Simulation summary

C18H30N4O8S2 in P-1 was studied in r²SCAN+rVV10, where its formation energy equals -0.4 eV per atom.

AgCuCr2O4 in P-6m2 was studied in r²SCAN+U, where its formation energy equals -1.7 eV per atom.